Computed values

1. V2CuSb3 (#115): r2SCAN meta-GGA formation energy per atom -0.1 eV atom⁻¹
2. PrNi2In (#51): r2SCAN meta-GGA shear modulus μ 35.3 GPa, E 93.3 GPa, Poisson's ratio σ 0.32, density ρ 8.19 g cm⁻³, inverse volume compressibility 87.1 GPa, universal anisotropy index A^U 3.1
3. CsB9H14 (P-1): r2SCAN meta-GGA elastic constant C44 6.9 GPa, elastic constant C55 2.5 GPa, elastic constant C66 5.2 GPa, elastic constant C14 0.3 GPa, elastic constant C15 2.4 GPa, elastic constant C16 0.3 GPa
4. RbGaO2 (I-42d): r2SCAN shifted to the HSE06 gap n∞ 1.71, high-frequency dielectric constant 2.93, n at 589 nm 1.73, static electronic birefringence 0.025, refractive-index anisotropy at 589 nm 0.026, constringence 42
5. Sc2MoNi9 (#123): r2SCAN meta-GGA Mo NQCC (absolute value) 1.15 MHz, highest zero-field quadrupole resonance frequency of the Mo nuclei 0.345 MHz
6. cerussite (PbCO3), hydrogen interstitial defect: r2SCAN with HSE06 band edges transition level (+/-) above Ev 2.98 eV, transition level (+/-) below Ec 1.65 eV
7. C16H10F2O3 (P-1): HSE06 hybrid DFT theoretical smallest valence-to-conduction band separation at the same k-point 3.16 eV, theoretical fundamental gap including spin–orbit effects 3.10 eV
8. Cu2HgSnS4 (#31), electron transport: HSE06 + spin-orbit coupling Seebeck coefficient at 600 K and a carrier concentration of 1e+18 cm⁻³ -316 μV/K, Seebeck coefficient at 600 K and a carrier concentration of 1e+19 cm⁻³ -144 μV/K, Seebeck coefficient at 600 K and a carrier concentration of 1e+20 cm⁻³ -48 μV/K
9. Ba3CaIr2O9 (#15): r2SCAN meta-GGA root-mean-square displacement of iridium atoms along a at 298 K 0.066 Å, square root of the b-axis mean-square displacement of Ir at 298 K 0.066 Å, rms displacement of Ir along c at 298 K 0.062 Å, root-mean-square displacement of oxygen atoms along a at 298 K 0.106 Å, square root of the b-axis mean-square displacement of O at 298 K 0.106 Å, rms displacement of O along c at 298 K 0.104 Å
10. K4Pa3SnO12 (#229): r2SCAN meta-GGA principal EFG component Vzz at the K site -1.03 ×10²¹ V/m², asymmetry parameter η of the K EFG tensor 0.00, K NQCC (absolute value) 1.50 MHz, highest zero-field quadrupole resonance frequency of the K nuclei 0.748 MHz, principal EFG component Vzz at the Sn site 0.00 ×10²¹ V/m²
11. VFeCoSi (F-43m): r2SCAN meta-GGA shear modulus μ 114 GPa, E 294 GPa, Poisson's ratio σ 0.30, density ρ 7.27 g cm⁻³, inverse volume compressibility 241 GPa, universal anisotropy index A^U 0.68
12. Mg3TiPd12 (#123): r2SCAN meta-GGA shear modulus μ 47.5 GPa, E 129 GPa, Poisson's ratio σ 0.36, density ρ 9.61 g cm⁻³, inverse volume compressibility 152 GPa, universal anisotropy index A^U 2.0
13. Al2TeS4 (#12): rVV10 lowest optical phonon frequency at Γ (imaginary shown as negative) 55.65 cm-1
14. SrCa2CrF8 (#47): HSE06 hybrid DFT theoretical smallest valence-to-conduction band separation at the same k-point 3.99 eV
15. RbSiH2 (#5), biaxial ε∥ = +2%, (100) plane: r2SCAN meta-GGA lowest optical phonon frequency at Γ (imaginary shown as negative) 54.43 cm-1, average electronic part of the relative permittivity 3.140, polarization-averaged long-wavelength refractive index 1.772
16. Zr2IrAl (P21/m): r2SCAN meta-GGA volume-normalized absorption cross section of a small nanosphere in water (400–700 nm) 14 μm²/μm³, volume-normalized absorption cross section of a small nanosphere in water (700–1350 nm) 4.7 μm²/μm³